PET-OMAD-S (machine-learned potential) run on HfAu2In in Fm-3m finished: bulk elastic modulus = 138 GPa
r2SCAN meta-GGA run on K3ReH6 in #225 finished: highest zone-centre vibrational wavenumber excluding the longitudinal-optical (LO) shift = 1917 1/cm, wavenumber of the softest optical phonon = -21 1/cm
r²SCAN+rVV10 run on BaGa2Te4 in #97 finished: calculated smallest direct band-gap energy Eg,dir = 1.06 eV
GGA-PBE run on Ti2Cd(110) surface in #139, 4.1 Å thin film finished: density of states N(E) averaged over approximately EF ± 0.2 eV = 1.677 states/eV per atom